Simulation summary

Calculations on Ca3Se4Sn (space group P4/mmm) (absolute temperature 600 K) with r2SCAN+rVV10 yield an isochoric heat capacity of 1.57 MJ/(m³ K).

Calculations on calcite CaCO3 (space group R-3c) (at 300 K) with r2SCAN yield an isochoric heat capacity of 2.15 MJ/(m³ K).

Calculations on CoO6Sr2Ta (space group Fm-3m) (absolute temperature 600 K) with r2SCAN+U yield an isochoric heat capacity of 3.28 MJ/(m³ K).

With r2SCAN, we obtain for Al2Cs2O9P2 (space group P-1) (absolute temperature 300 K) an isochoric heat capacity of 1.66 MJ/(m³ K).